With r2SCAN, we obtain for Ga1 La1 (P2<sub>1</sub>2<sub>1</sub>2<sub>1</sub>, No. 19) a Ga 4p PDOS per atom integrated over occupied states of 2.1 and an E<sub>F</sub>-referenced center of mass of the occupied Ga 4p partial DOS of -1.90 eV.

Calculations on Sc6SiTe5 (C2/m) with r2SCAN yield a Te 5p PDOS per atom integrated over occupied states of 4.7 and an E<sub>F</sub>-referenced center of mass of the occupied Te 5p partial DOS of -4.12 eV.

Calculations on Au2 Ba6 O1 Rh1 (P2<sub>1</sub>/c, No. 14) with r2SCAN yield a Ba 5p PDOS per atom integrated over occupied states of 5.9, an E<sub>F</sub>-referenced center of mass of the occupied Ba 5p partial DOS of -14.07 eV, a Rh 4d PDOS per atom integrated over occupied states of 9.1, an E<sub>F</sub>-referenced center of mass of the occupied Rh 4d partial DOS of -1.72 eV, an Au 5d PDOS per atom integrated over occupied states of 9.8 and an E<sub>F</sub>-referenced center of mass of the occupied Au 5d partial DOS of -4.53 eV.

With r2SCAN, we obtain for Hf2Pd2AlBi (I-42d) a Bi 6s PDOS per atom integrated over occupied states of 1.6, a centroid of the occupied Bi 6s PDOS (E<sub>VBM</sub> = 0) of -11.76 eV, a Bi 6p PDOS per atom integrated over occupied states of 3.6 and a centroid of the occupied Bi 6p PDOS (E<sub>VBM</sub> = 0) of -3.43 eV.

With r2SCAN, we obtain for Cu6 La5 (Cmmm, No. 65) a La 5d PDOS per atom integrated over occupied states of 2.3, an E<sub>F</sub>-referenced center of mass of the occupied La 5d partial DOS of -1.75 eV, a La 4f PDOS per atom integrated over occupied states of 0.1, an E<sub>F</sub>-referenced center of mass of the occupied La 4f partial DOS of -1.58 eV, a Cu 3d PDOS per atom integrated over occupied states of 9.7 and an E<sub>F</sub>-referenced center of mass of the occupied Cu 3d partial DOS of -3.24 eV.

With r2SCAN, we obtain for C2 Sb1 V4 Zn1 (P-6m2, No. 187) a V 3d PDOS per atom integrated over occupied states of 4.0, an E<sub>F</sub>-referenced center of mass of the occupied V 3d partial DOS of -2.46 eV, a Zn 3d PDOS per atom integrated over occupied states of 10, an E<sub>F</sub>-referenced center of mass of the occupied Zn 3d partial DOS of -6.95 eV, a C 2p PDOS per atom integrated over occupied states of 3.4 and an E<sub>F</sub>-referenced center of mass of the occupied C 2p partial DOS of -4.46 eV.

Calculations on In1 Se8 V4 (R-3m, No. 166) with r2SCAN yield an In 5s PDOS per atom integrated over occupied states of 1.1, an E<sub>F</sub>-referenced center of mass of the occupied In 5s partial DOS of -5.97 eV, an In 5p PDOS per atom integrated over occupied states of 1.4, a V 3d PDOS per atom integrated over occupied states of 3.7, an E<sub>F</sub>-referenced center of mass of the occupied V 3d partial DOS of -2.04 eV and a Se 4p PDOS per atom integrated over occupied states of 4.6.

With r2SCAN, we obtain for ordered SrMg<sub>0.8</sub>Zn<sub>0.2</sub> (P4/mmm, No. 123) a Zn 3d PDOS per atom integrated over occupied states of 10 and an E<sub>F</sub>-referenced center of mass of the occupied Zn 3d partial DOS of -7.11 eV.

With r2SCAN, we obtain for In1 Y5 Zn4 (P4/mmm, No. 123) an Y 4d PDOS per atom integrated over occupied states of 2.4, an E<sub>F</sub>-referenced center of mass of the occupied Y 4d partial DOS of -1.75 eV, a Zn 3d PDOS per atom integrated over occupied states of 9.9, an E<sub>F</sub>-referenced center of mass of the occupied Zn 3d partial DOS of -7.19 eV, an In 5s PDOS per atom integrated over occupied states of 1.2 and an E<sub>F</sub>-referenced center of mass of the occupied In 5s partial DOS of -5.76 eV.

With r2SCAN, we obtain for YPd8In2 (C2/m) an Y 4d PDOS per atom integrated over occupied states of 1.9, an E<sub>F</sub>-referenced center of mass of the occupied Y 4d partial DOS of -3.06 eV, a Pd 4d PDOS per atom integrated over occupied states of 9.4, an E<sub>F</sub>-referenced center of mass of the occupied Pd 4d partial DOS of -2.74 eV, an In 5s PDOS per atom integrated over occupied states of 1.1 and an E<sub>F</sub>-referenced center of mass of the occupied In 5s partial DOS of -6.38 eV.

Calculations on BiGeSbO6 (P-31c) with r2SCAN yield a Bi 6s PDOS per atom integrated over occupied states of 1.9, a centroid of the occupied Bi 6s PDOS (E<sub>VBM</sub> = 0) of -8.41 eV, a Bi 6p PDOS per atom integrated over occupied states of 1.2, a centroid of the occupied Bi 6p PDOS (E<sub>VBM</sub> = 0) of -4.29 eV, a Ge 4s PDOS per atom integrated over occupied states of 0.6 and a centroid of the occupied Ge 4s PDOS (E<sub>VBM</sub> = 0) of -8.15 eV.

With r2SCAN, we obtain for Au2 Pt1 Zn1 (P4mm, No. 99) a Pt 5d PDOS per atom integrated over occupied states of 9.2, an E<sub>F</sub>-referenced center of mass of the occupied Pt 5d partial DOS of -3.05 eV, an Au 5d PDOS per atom integrated over occupied states of 9.8, an E<sub>F</sub>-referenced center of mass of the occupied Au 5d partial DOS of -4.52 eV, a Zn 3d PDOS per atom integrated over occupied states of 10 and an E<sub>F</sub>-referenced center of mass of the occupied Zn 3d partial DOS of -7.57 eV.

With r2SCAN, we obtain for Cu1 Sb2 Sc6 (P-62m, No. 189) a Sc 3d PDOS per atom integrated over occupied states of 1.9, an E<sub>F</sub>-referenced center of mass of the occupied Sc 3d partial DOS of -1.58 eV, a Cu 3d PDOS per atom integrated over occupied states of 9.6, an E<sub>F</sub>-referenced center of mass of the occupied Cu 3d partial DOS of -3.46 eV, a Sb 5s PDOS per atom integrated over occupied states of 1.6 and an E<sub>F</sub>-referenced center of mass of the occupied Sb 5s partial DOS of -10.20 eV.

Calculations on cubic perovskite PbMnO<sub>3</sub> with r²SCAN+U yield a Pb 6s PDOS per atom integrated over occupied states of 1.8, an E<sub>F</sub>-referenced center of mass of the occupied Pb 6s partial DOS of -5.59 eV, a Pb 6p PDOS per atom integrated over occupied states of 0.9, an E<sub>F</sub>-referenced center of mass of the occupied Pb 6p partial DOS of -3.54 eV, a Mn 3d PDOS per atom integrated over occupied states of 4.8 and an E<sub>F</sub>-referenced center of mass of the occupied Mn 3d partial DOS of -4.37 eV.

Calculations on Ag1 Pd5 Y2 (I4/mmm, No. 139) with r2SCAN yield an Y 4d PDOS per atom integrated over occupied states of 2.0, an E<sub>F</sub>-referenced center of mass of the occupied Y 4d partial DOS of -2.97 eV, a Pd 4d PDOS per atom integrated over occupied states of 9.3, an E<sub>F</sub>-referenced center of mass of the occupied Pd 4d partial DOS of -2.89 eV, an Ag 4d PDOS per atom integrated over occupied states of 9.7 and an E<sub>F</sub>-referenced center of mass of the occupied Ag 4d partial DOS of -5.26 eV.

With r²SCAN+U, we obtain for O4 Sc1 V2 (I4<sub>1</sub>/amd, No. 141) a Sc 3d PDOS per atom integrated over occupied states of 1.3, an E<sub>F</sub>-referenced center of mass of the occupied Sc 3d partial DOS of -5.61 eV, a V 3d PDOS per atom integrated over occupied states of 3.3, an E<sub>F</sub>-referenced center of mass of the occupied V 3d partial DOS of -2.40 eV, an O 2p PDOS per atom integrated over occupied states of 5.0 and an E<sub>F</sub>-referenced center of mass of the occupied O 2p partial DOS of -5.41 eV.

Calculations on Co2 Te6 V1 (C2/m, No. 12) with r²SCAN+rVV10 yield a Co 3d PDOS per atom integrated over occupied states of 8.0, an E<sub>F</sub>-referenced center of mass of the occupied Co 3d partial DOS of -1.82 eV, a V 3d PDOS per atom integrated over occupied states of 3.9, an E<sub>F</sub>-referenced center of mass of the occupied V 3d partial DOS of -1.84 eV, a Te 5s PDOS per atom integrated over occupied states of 1.9 and an E<sub>F</sub>-referenced center of mass of the occupied Te 5s partial DOS of -11.46 eV.

Calculations on Ga2 Li1 Na1 O12 Si4 (C2, No. 5) with r2SCAN yield an O 2p PDOS per atom integrated over occupied states of 5.1 and a centroid of the occupied O 2p PDOS (E<sub>VBM</sub> = 0) of -2.53 eV.

Calculations on Co10 Ga5 Mn4 V1 (R-3m, No. 166) with r2SCAN yield a Ga 4s PDOS per atom integrated over occupied states of 1.2, an E<sub>F</sub>-referenced center of mass of the occupied Ga 4s partial DOS of -7.62 eV, a Ga 4p PDOS per atom integrated over occupied states of 2.8 and an E<sub>F</sub>-referenced center of mass of the occupied Ga 4p partial DOS of -3.77 eV.

Calculations on Nb2 Rh1 V1 (P4<sub>2</sub>/mmc, No. 131) with r2SCAN yield a Nb 4d PDOS per atom integrated over occupied states of 4.3, an E<sub>F</sub>-referenced center of mass of the occupied Nb 4d partial DOS of -2.30 eV, a V 3d PDOS per atom integrated over occupied states of 3.8, an E<sub>F</sub>-referenced center of mass of the occupied V 3d partial DOS of -1.40 eV, a Rh 4d PDOS per atom integrated over occupied states of 8.1 and an E<sub>F</sub>-referenced center of mass of the occupied Rh 4d partial DOS of -3.19 eV.

With r2SCAN, we obtain for Ir1 Mn2 V1 (Fm-3m, No. 225) a V 3d PDOS per atom integrated over occupied states of 3.9, an E<sub>F</sub>-referenced center of mass of the occupied V 3d partial DOS of -1.53 eV, a Mn 3d PDOS per atom integrated over occupied states of 5.7, an E<sub>F</sub>-referenced center of mass of the occupied Mn 3d partial DOS of -2.31 eV, an Ir 5d PDOS per atom integrated over occupied states of 8.1 and an E<sub>F</sub>-referenced center of mass of the occupied Ir 5d partial DOS of -2.91 eV.

Calculations on Al1 In2 Mg9 (P4/mmm, No. 123) with r2SCAN yield an In 5s PDOS per atom integrated over occupied states of 1.7, an E<sub>F</sub>-referenced center of mass of the occupied In 5s partial DOS of -5.61 eV, an In 5p PDOS per atom integrated over occupied states of 3.5, an E<sub>F</sub>-referenced center of mass of the occupied In 5p partial DOS of -2.51 eV, an Al 3p PDOS per atom integrated over occupied states of 3.5 and an E<sub>F</sub>-referenced center of mass of the occupied Al 3p partial DOS of -2.42 eV.

Calculations on C1 F2 Na1 O3 Yb1 (Pnma, No. 62) with r2SCAN yield an Yb 5d PDOS per atom integrated over occupied states of 1.0, a centroid of the occupied Yb 5d PDOS (E<sub>VBM</sub> = 0) of -4.04 eV, an Yb 4f PDOS per atom integrated over occupied states of 13, a centroid of the occupied Yb 4f PDOS (E<sub>VBM</sub> = 0) of -1.20 eV, a C 2p PDOS per atom integrated over occupied states of 1.4 and a centroid of the occupied C 2p PDOS (E<sub>VBM</sub> = 0) of -5.69 eV.

With r²SCAN+U, we obtain for PbBi2NiO6 (R3) a Bi 6p PDOS per atom integrated over occupied states of 1.3, a centroid of the occupied Bi 6p PDOS (E<sub>VBM</sub> = 0) of -3.46 eV, a Ni 3d PDOS per atom integrated over occupied states of 8.2, a centroid of the occupied Ni 3d PDOS (E<sub>VBM</sub> = 0) of -2.72 eV, an O 2p PDOS per atom integrated over occupied states of 5.0 and a centroid of the occupied O 2p PDOS (E<sub>VBM</sub> = 0) of -2.54 eV.